DFT results

ordered Sn<sub>0.5</sub>Ge<sub>0.5</sub> (Amm2, orthorhombic) (-1% uniaxial strain along [100]) was studied in LDA (remark: doubtful), where its strain energy E<sub>s</sub> equals 0.785 meV/atom.
KMgPCl6 (P312) (+2.4% biaxial strain in the (10-10) plane) was studied in vdW-DF3-opt1, where its strain energy E<sub>s</sub> equals 2.888 meV/atom and its average in-plane stress (tensile positive) equals 0.722 GPa.
Sc8In2AlGa (Imm2) (+1.5% biaxial strain in the (100) plane) was studied in PET-OMat-S (machine-learned potential), where its strain energy E<sub>s</sub> equals 3.614 meV/atom and its average in-plane stress (tensile positive) equals 1.631 GPa.
Within r2SCAN, the lanthanum gallium tin oxide La<sub>3</sub>Ga<sub>5</sub>SnO<sub>14</sub> (P321, trigonal) (-3% biaxial strain in the (0001) plane, other dimensions held) is found to have a strain energy E<sub>s</sub> of 24.61 meV/atom and an average in-plane stress (tensile positive) of -10.04 GPa.
AlBN2 (R3m) (+0.8% uniaxial strain along [0001]) was studied in PBEsol, where its strain energy E<sub>s</sub> equals 1.020 meV/atom and its uniaxial normal stress (compression negative) equals 5.077 GPa.
Within GFN1-xTB (tight binding), wurtzite InAs (P63mc) (+2% uniaxial strain along [0001]) is found to have a strain energy E<sub>s</sub> of 2.329 meV/atom and a uniaxial normal stress (compression negative) of 1.346 GPa.
Within EAM (force field), ZrFeCo<sub>4</sub> intermetallic (F-43m, cubic) (-1.2% biaxial strain in the (001) plane) is found to have a strain energy E<sub>s</sub> of 2.705 meV/atom and an average in-plane stress (tensile positive) of -2.926 GPa.
Ga<sub>2</sub>Al<sub>2</sub>BAs<sub>5</sub> (R3m, rhombohedral) (+1.5% biaxial strain in the (10-10) plane, other dimensions held) was studied in PBEsol, where its strain energy E<sub>s</sub> equals 5.416 meV/atom and its average in-plane stress (tensile positive) equals 2.668 GPa.
wurtzite BeO (P63mc) (+1.5% biaxial strain in the (11-20) plane, other dimensions held) was studied in LDA, where its strain energy E<sub>s</sub> equals 5.068 meV/atom and its average in-plane stress (tensile positive) equals 8.178 GPa.
Within r2SCAN, ordered Cs<sub>0.25</sub>K<sub>0.25</sub>Rb<sub>0.5</sub>MgP (I4mm, tetragonal) (-1% biaxial strain in the (100) plane) is found to have a strain energy E<sub>s</sub> of 1.111 meV/atom and an average in-plane stress (tensile positive) of -0.683 GPa.
Within PBEsol, AgGaTe2 (I-42d) (+3% biaxial strain in the (110) plane) is found to have a strain energy E<sub>s</sub> of 13.34 meV/atom and an average in-plane stress (tensile positive) of 2.345 GPa.
FePt<sub>2</sub>Ni intermetallic (P4/mmm, tetragonal) (+1.5% biaxial strain in the (001) plane, other dimensions held) was studied in PET-OMat-S (machine-learned potential), where its strain energy E<sub>s</sub> equals 7.729 meV/atom and its average in-plane stress (tensile positive) equals 6.015 GPa.
Within MACE-MPA-0 (machine-learned potential), the iron copper sulfide FeCu<sub>4</sub>S<sub>4</sub> (I-42m, tetragonal) (+3% uniaxial strain along [001]) is found to have a strain energy E<sub>s</sub> of 2.893 meV/atom and a uniaxial normal stress (compression negative) of 1.873 GPa.
alpha-Bi<sub>2</sub>SeO<sub>5</sub> (+4.5% biaxial strain in the (001) plane) was studied in SevenNet-l3i5+D3(BJ) (machine-learned potential), where its strain energy E<sub>s</sub> equals 12.78 meV/atom and its average in-plane stress (tensile positive) equals 2.494 GPa.
Cu3Ni3Sn2 (Fmmm) (+3% biaxial strain in the (100) plane) was studied in r2SCAN (remark: doubtful), where its strain energy E<sub>s</sub> equals 7.883 meV/atom.
Within r2SCAN, Pb4SnSTe4 (R-3m) (+2% biaxial strain in the (10-10) plane, other dimensions held) is found to have a strain energy E<sub>s</sub> of 8.189 meV/atom and an average in-plane stress (tensile positive) of 1.919 GPa.
MgAu2Ga (Fm-3m) (+2.4% biaxial strain in the (001) plane) was studied in r2SCAN (remark: doubtful: the k-mesh, or the interpolation on it, may be too coarse), where its strain energy E<sub>s</sub> equals -2.126 meV/atom and its average in-plane stress (tensile positive) equals -0.209 GPa.
Within SevenNet-0 (machine-learned potential), NaNCO (R3m, rhombohedral) (+1.2% biaxial strain in the (0001) plane) is found to have a strain energy E<sub>s</sub> of 0.557 meV/atom and an average in-plane stress (tensile positive) of 0.488 GPa.
1T-PtS2 (P-3m1) (+0.75% shear strain between [1-100] and [0001]) was studied in r²SCAN+D3(BJ), where its strain energy E<sub>s</sub> equals 0.091 meV/atom and its tangential stress equals 0.203 GPa.
Ni<sub>3</sub>Ag<sub>3</sub>Sn<sub>2</sub> intermetallic (P4mm, tetragonal) (-3.6% biaxial strain in the (001) plane) was studied in PET-OMat-S (machine-learned potential) (remark: doubtful: it relaxed to a cell whose proportions differ from the given one's by over 8%), where its strain energy E<sub>s</sub> equals 11.24 meV/atom and its average in-plane stress (tensile positive) equals -3.751 GPa.
Within EAM (force field), W2Co3Ni3 (R32) (+0.75% biaxial strain in the (0001) plane) is found to have a strain energy E<sub>s</sub> of 1.229 meV/atom and an average in-plane stress (tensile positive) of 2.066 GPa.
CdBe<sub>4</sub>S<sub>2</sub>Se<sub>3</sub> (Imm2, orthorhombic) (+3% uniaxial strain along [010]) was studied in SCAN+rVV10, where its strain energy E<sub>s</sub> equals 5.611 meV/atom and its uniaxial normal stress (compression negative) equals 3.271 GPa.
In<sub>4</sub>NP<sub>3</sub> (R3m, rhombohedral) (+2% biaxial strain in the (0001) plane) was studied in PET-OMAD-S (machine-learned potential), where its strain energy E<sub>s</sub> equals 7.728 meV/atom and its average in-plane stress (tensile positive) equals 2.653 GPa.
Within PET-OMAD-S (machine-learned potential), α-quartz GeO<sub>2</sub> (-1.5% biaxial strain in the (0001) plane) is found to have a strain energy E<sub>s</sub> of 1.243 meV/atom and an average in-plane stress (tensile positive) of -1.010 GPa.